DFT results

formula; symmetry; system; theory; remark; γ_surf [J m⁻²]
Cd2NF (11-20); R-3m, rhombohedral; 6.9 Å film; PBEsol; -; 0.97
NiAgAl2; R3m; (11-20) surface, 5.7 Å film; r2SCAN; doubtful: it includes the strain energy of another functional's geometry; 1.25
FeSi-type RuSi (001); -; 9.5 Å film; PBE; -; 2.11
Th2Ru3Os2B4; Fmmm; (010) surface; r2SCAN; -; 1.98
YPtP (10-11); P-6m2, hexagonal; -; r2SCAN; -; 1.22
LuNi2Ga (111); Fm-3m, cubic; no spin; r2SCAN; -; 1.20
SnGeO4 (010); P21212, orthorhombic; 10.2 Å film; PBE; -; 1.07
LaThTc3Os (0001); P-3m1, trigonal; another cut; PBE; -; 1.40
GaAlNAs; P3m1; (11-20) surface, 5.4 Å film; PBE; -; 0.36
La2Ru (310); I4/mcm, tetragonal; -; PBE; -; 0.57
RuNiGeSi; P21; (100) surface, 14.0 Å film; PBE; -; 1.48
ilmenite LiNbO3 (0001); -; 14.2 Å film; CHGNet 0.3.0+D3(BJ) (machine-learned potential); -; 0.49
NbNiIr (103); Imm2, orthorhombic; no spin; r2SCAN; -; 2.54
wurtzite MgSe (10-10); -; 7.3 Å film; PET-MAD-S 1.6 (machine-learned potential); -; 0.48
GaAlS3; C2/m; (001) surface, 13.8 Å film; CHGNet 0.3.0 (machine-learned potential); -; 0.42
AuMo6S8; R-3; (10-11) surface; r2SCAN; -; 0.55